Simulation summary

According to PBEsol+D3(BJ), Ba8As4SeS (F-43m) has a volume of the unit cell of 2307 Å³ and a number of formula units Z of 4.
At the PET-MAD-S 1.6 (machine-learned potential) level, Al2In2Sc3Zr (#107) shows a unit-cell volume (16 atoms) of 330.8 Å³.
At the r2SCAN level, MoYN3 (#161) shows a cell volume (hexagonal axes) of 371.7 Å³ and a number of formula units Z of 6.
At the r²SCAN+rVV10 level, tetragonal scheelite VBiO4 shows a cell volume V (Z = 4) of 301.6 Å³.
At the HSE06+D3(BJ) level, AlGaSr2 (#160) shows a unit-cell volume (hexagonal axes) of 403.4 Å³, a number of formula units Z of 3 and a volume per atom of 33.62 Å³.
According to PET-OMat-S (machine-learned potential), SnGe11 (C222) has a volume of the unit cell (Z = 2) of 599.5 Å³.
According to PET-OMAD-S (machine-learned potential), Zr4GeC2P (P-6m2) has a conventional cell volume of 126.0 Å³ and a number of atoms in the cell of 8.
According to LDA, stannite ZnCu2SiTe4 (#121) has a cell volume of 406.0 Å³ and a number of atoms in the cell of 16.
According to r2SCAN, Au2AgPt3Ca3Sr3 (#5) has a unit cell volume (24 atoms) of 625.5 Å³.
At the HSE06 level, MgSc2ZrO6 (R3) shows a unit cell volume (hexagonal axes) of 349.7 Å³ and a number of formula units Z of 3.
According to r²SCAN+rVV10, Mn2Li9P4H (#87) has a cell volume of 485.4 Å³ and a number of formula units Z of 2.
According to r²SCAN+U+rVV10, VSnF2 (#12) has a unit-cell volume (8 atoms) of 150.2 Å³.
According to r2SCAN, RbFeN2 (Fd-3m) has a volume of the conventional unit cell (Z = 8) of 497.0 Å³.
At the r²SCANh+SOC level, NaICl2 (#194) shows a unit cell volume (8 atoms) of 255.0 Å³.
According to PBEsol, 4H-Ag (P63/mmc) has a volume of the conventional unit cell of 66.75 Å³ and a number of atoms in the cell of 4.
According to r2SCAN, BeCd2Zn5Se8 (R3m) has a cell volume V (hexagonal axes) of 1127 Å³ and a number of formula units Z of 3.